Computed values

DFT (PBE) predicts that BaCaYTaO6 [F-43m] has a volume of the unit cell of 600.0 Å³ and a number of atoms in the cell of 40.
DFT (r2SCAN) predicts that Zr7Co3 [P63mc] has a volume of the unit cell of 384.4 Å³ and a number of atoms in the cell of 20.